## eta-Hf3N2 (No. 166)
r²SCAN results
volume: 13.9 A^3/atom

## Sn3In2O6 (No. 139)
r²SCAN results
E_f: -1.11 eV/atom

## KCuO2 (No. 63)
r²SCAN results
average sound velocity vm: 2.33 km/s
maximum sound velocity over all directions: 8.07 km/s
slowest speed of sound in any crystal direction: 1.69 km/s
polycrystalline acoustic impedance: 14.7 MRayl
minimum lattice thermal conductivity at 300 K (Cahill model): 0.73 W/mK

## TlLa2CuSe4 (No. 63)
HSE results
calculated min. direct gap: 1.98 eV

## CSi3 (P3m1)
WC results
DOS within ~0.2 eV of EF: 0.232 states/eV per atom
Fermi-surface average of vF: 5.622 10⁵ m/s

## stishovite (SiO2) (No. 136), at 4 GPa
DFT-LDA results
directionally averaged hole effective mass (harmonic mean): 1.190 m₀

## rocksalt TiN
DFT-LDA results
bulk modulus B: 322 GPa
observed: bulk modulus = 288 GPa (rock salt (B1))

## BaTiSi3O9 (P-6c2)
r²SCAN results
magnetic moment per atom: 0.00 μ_B/atom

## NiOsTaTe2 (No. 4)
r²SCAN+rVV10 results
magnetic moment per atom: 0.00 μ_B/atom

## GaAlB (No. 164)
r²SCAN results
calculated band-gap energy: 0.00 eV

## Hf2Ir2Sn (No. 156)
GGA-PBE results
crystallographic density Dx: 14.28 g cm⁻³
energy relative to competing phases: -17 meV/atom
cohesive energy per atom: 6.94 eV/atom

## KC8 (No. 160)
r²SCAN+rVV10 results
crystallographic density Dx: 1.99 g cm⁻³
energy relative to competing phases: 9 meV/atom
cohesive energy per atom: 6.99 eV/atom
DOS at EF: 0.21 per eV per atom